1. F10NbP in P-1, #2: r2SCAN+rVV10 shear modulus 6.8 GPa, Young's modulus 17.8 GPa, Poisson ratio 0.30, density 3.31 g/cm³, hydrostatic bulk modulus 14.1 GPa, universal anisotropy index 1.4
2. B2 OsTi in Pm-3m, #221: r2SCAN shear modulus 147 GPa, Young's modulus 372 GPa
3. La2NbPt3Si4 in P-4m2, #115: r2SCAN shear modulus 60.5 GPa, Young's modulus 159 GPa, Poisson ratio 0.32, density 9.43 g/cm³, hydrostatic bulk modulus 145 GPa
4. GaOSr3 in Pm-3m, #221: r2SCAN+rVV10 shear modulus 30.6 GPa, Young's modulus 74.8 GPa, Poisson ratio 0.22, density 4.37 g/cm³, hydrostatic bulk modulus 45.1 GPa, universal anisotropy index 0.13